crystal & space group & theory & result \\
\hline
orthorhombic lithium hydroxide chloride & Cmcm & r2SCAN+rVV10 & cell volume 455.2 Å³; number of formula units Z 8; volume per atom 11.38 Å³ \\
tetragonal LaAg$_{4}$ & I4/mmm & HSE06 & unit cell volume 223.7 Å³; number of atoms in the cell 10; volume per atom 22.37 Å³ \\
UY$_{3}$Tl$_{4}$S$_{8}$ & R$\bar{3}$m & r2SCAN+rVV10 & cell volume V (hexagonal axes, Z = 3) 1255 Å³; volume per atom 26.14 Å³ \\
RuI2 & P-3m1 & r2SCAN+rVV10 & unit cell volume 85.14 Å³; number of atoms in the cell 3 \\
hexagonal Zr$_{2}$WNiSi$_{2}$ & P$\bar{6}$2m & r2SCAN & conventional cell volume 288.7 Å³; number of atoms in the cell 18 \\
PtGe3O8 & P2 & r2SCAN & cell volume (12 atoms) 114.6 Å³; volume per atom 9.550 Å³ \\
Mn16GaGe & C2/m & HSEsol & unit cell volume 374.4 Å³; number of formula units Z 2; volume per atom 10.40 Å³ \\
sulvanite Cu$_{3}$VS$_{4}$ & - & revTPSS & volume of the unit cell 154.7 Å³; number of atoms in the cell 8 \\
tetragonal FrTl$_{2}$NbS$_{4}$ & I$\bar{4}$2m & r2SCAN+D3(BJ)-ATM & volume of the unit cell (16 atoms) 509.2 Å³ \\
HfZrTi6Si8 & Cmmm & PBE & volume of the unit cell 496.7 Å³; number of formula units Z 2; volume per atom 15.52 Å³ \\
trigonal KNaPb$_{7}$ & P3m1 & LDA & cell volume V 292.6 Å³; number of formula units Z 1 \\
CdIn2Se2Te2 & Ama2 & MACE-MPA-0 (machine-learned potential) & unit cell volume 954.6 Å³; number of atoms in the cell 28; volume per atom 34.09 Å³ \\
tetragonal Sr$_{2}$BeMoN$_{4}$ & I$\bar{4}$ & PBE & unit cell volume (16 atoms) 231.4 Å³ \\
tetragonal TaVGe & I4/mmm & PBEsol & cell volume 180.5 Å³; number of atoms in the cell 12 \\
monoclinic BiSbS$_{2}$I$_{2}$ & Pm & r2SCAN & unit cell volume (Z = 1) 223.9 Å³ \\
NbNi5 & F-43m & OFR2 & volume of the unit cell 275.7 Å³; number of atoms in the cell 24 \\